## PdFe₃As₄ [Pm]
r²SCAN results
states at the Fermi level per eV per atom of its element (Fe 3d): 0.44
states at the Fermi level per eV per atom of its element (Pd 4d): 0.17
states at the Fermi level per eV per atom of its element (As 4s): 0.038
states at the Fermi level per eV per atom of its element (As 4p): 0.16

## PdTe₄ [P4/mmm]
r²SCAN+rVV10 results
magnetic moment: 0.00 μB per atom